Calculations on C7H3NO4Pb [P21/c, no. 14] with r2SCAN+rVV10 yield an elastic constant C11 of 39.0 GPa, an elastic constant C12 of 20.7 GPa, an elastic constant C13 of 24.3 GPa, an elastic constant C22 of 22.6 GPa, an elastic constant C23 of 17.7 GPa and an elastic constant C33 of 59.5 GPa.
Calculations on AcCuOTe [P4/nmm] (-1% biaxial strain in the (001) plane) with HSE yield a theoretical minimum direct band gap of 2.230 eV.
Calculations on HfZr3P4 [P-3m1, no. 164] (P-3m1-ordered, unlike-pair fraction 5%) with GGA-PBEsol yield a ΔH_f of -1.5 eV/atom.
Calculations on HfZrPtTeS5 [Cm, no. 8] with rVV10 yield a ΔH_f of -1.1 eV/atom.
With r²SCAN, we obtain for Ag4Se2F [Cmcm] an average partial charge on silver by Bader partitioning of 0.45 e, an average partial charge on selenium by Bader partitioning of -0.51 e and an average partial charge on fluorine by Bader partitioning of -0.78 e.
Calculations on NiCuSn2(10-10) [P-3m1, no. 164] (ISPIN = 1) with r²SCAN yield a WF of 4.5 eV.
With r2SCAN+rVV10, we obtain for cubic ZrN(100) deposited on hexagonal CdSe(11-20) a shortest nearest-neighbor distance across the interface of 2.80 angstrom and an interfacial dipole energy of -2.31 eV.
With DFT-LDA, we obtain for MnRh2Al3 [P4/mmm, no. 123] ((001)-plane biaxial strain: +1.5%) a theoretical electronic band gap of 0.0 eV.
With HSE, we obtain for Mg2HgZnSe4 [I-42m, no. 121] a theoretical smallest direct gap of 2.13 eV.
Calculations on LiNpICl4 [C2/m, no. 12] with r2SCAN+rVV10 yield an E above hull of 120 meV atom⁻¹, an E_coh of 3.83 eV/atom, a ρ of 4.06 g/cm³ and a formation enthalpy with spin-orbit coupling of -1.931 eV/atom.
Calculations on ZrNb14W [Cmmm, no. 65] with r²SCAN yield a color coordinate L* of 78, a CIELAB a* of 2, a colour coordinate b* of -2 and a CIELAB chroma C* of 3.
Calculations on AcCoC2 [Amm2, no. 38] with r²SCAN yield a ΔH_f of -0.2 eV/atom.
Calculations on LiCrSi2O6(100) [P21/c, no. 14] (terminated by half a plane of O, with O, Si, Si, O, 2 O and LiCr beneath, from the bulk band edges) with r2SCAN+U yield a surface IP of 7.4 eV.
Calculations on Y4TeS2 [R-3m] with r2SCAN+rVV10 yield a V_zz at the Te nucleus of 9.76 ×10²¹ V/m², a quadrupole asymmetry parameter for tellurium of 0.00, a V_zz at the S nucleus of -0.68 ×10²¹ V/m², a quadrupole asymmetry parameter for sulfur of 0.00, an unsigned quadrupole coupling constant (QCC) of S of 1.14 MHz and a frequency of the uppermost S NQR line of 0.569 MHz.
Calculations on Cs2LiMnO4 [Cmc21, no. 36] with r2SCAN+U yield a V_zz at the Li nucleus of 0.114 ×10²¹ V/m², a quadrupole asymmetry parameter for lithium of 0.23, an unsigned quadrupole coupling constant (QCC) of Li of 0.110 MHz, a frequency of the uppermost Li NQR line of 0.055 MHz, a V_zz at the Mn nucleus of -0.80 ×10²¹ V/m² and a quadrupole asymmetry parameter for manganese of 0.17.
With AM05, we obtain for TiAu5 [Cmmm, no. 65] a net magnetization of 0.1 μB per atom.